Computed values

Within r2SCAN meta-GGA, Pd3Au2Sn2 (C2/m, #12) is found to have an enthalpy of formation of -0.3 eV/atom.